DFT results

Crystal  Symmetry  Case  Functional  Remark  Result
Zr2AlB6  R-3m  -  PET-OMAD-S (machine-learned potential)  -  bulk modulus B 210 GPa
Bi$_4$Te$_3$  No. 166  -  r2SCAN+rVV10  -  real part of the relative permittivity at 633 nm 15; imaginary dielectric function ε$_2$(633 nm) 50
C$_6$H$_{14}$CuN$_2$O$_6$  No. 4  -  r2SCAN+rVV10  -  bulk modulus B 21 GPa
AlW$_4$Mo$_5$  No. 123  -  PET-OMAD-S (machine-learned potential)  without LO-TO splitting  highest optical phonon frequency at Γ 322 cm-1
VWIrPt  No. 47  -  r2SCAN meta-GGA  -  calculated electronic band gap 0.00 eV
TlPrMo$_2$O$_8$  No. 60  -  HSE06 hybrid DFT  4f levels left out  calculated electronic band gap 4.36 eV
Zn$_2$In  No. 59  -  DFT-LDA  -  V/N 18.0 Å³/atom
R$\bar{3}$m Al$_4$C$_3$(0001)/Pnma GeS(100) stack  -  -  r2SCAN+rVV10  -  separation work 0.48 J/m²; minimum interfacial distance 2.83 Å; interface dipole potential -0.09 eV
NaLi$_3$SiO$_4$  No. 88  vacancy on the Si sublattice  HSE06 hybrid DFT  further charges may be stable  (+1/+2) double donor level above the valence band 1.54 eV; (+1/+2) double donor level below the conduction band 4.94 eV; (0/+1) donor level above the valence band 1.77 eV; (0/+1) donor level below the conduction band 4.70 eV; (−2/0) transition level above the valence band 3.20 eV; (−2/0) transition level below the conduction band 3.27 eV
P$\bar{4}$m2 HgCdTe$_2$(001) [zincblende (100)]/P6$_3$/mmc InGaO$_3$(10$\bar{1}$2) junction  -  -  r2SCAN+rVV10 with HSE06 band edges  -  valence band offset ΔE$_v$ (positive if lower in InGaO$_3$) 3.06 eV; conduction band offset ΔE$_c$ (positive if lower in InGaO$_3$) 0.198 eV
Ca$_5$(BO$_3$)$_3$F  No. 8  -  PBE0  -  calculated minimum direct band gap 6.73 eV; density ρ 2.89 g/cm³; signed distance to the hull of all other phases (positive above) -8 meV per atom
InAl2As2Sb  P3m1  -  PBEsol+D3  -  lowest zone-center optical phonon frequency (negative if imaginary) 39.40 cm-1
Zr$_4$CoNi$_3$  No. 25  -  r2SCAN meta-GGA  -  bulk modulus B 143 GPa
HfCuZn$_2$  No. 216  -  r2SCAN meta-GGA  -  DOS at E$_F$ with SOC 0.31 per eV per atom; binding energy per atom relative to free atoms (SOC included) 3.39 eV atom⁻¹
BaIn$_2$Si$_3$O$_{10}$  No. 11  -  r2SCAN meta-GGA  -  size of the In NMR quadrupolar coupling C$_Q$ 123 MHz; highest-frequency In NQR line 19.6 MHz
ordered BeSn$_{0.5}$Ge$_{0.5}$P$_2$ (101) surface  No. 82  terminated by P over Be, from the bulk band edges  r2SCAN meta-GGA  -  VBM depth below vacuum 5.44 eV